DFT results

Within DFT (r2SCAN), calcium acid pyrophosphate (C2/c) (at 600 K) is found to have a median speed (heat carriers) of 3.3 km/s and a median lifetime (heat carriers) of 3.6 ps.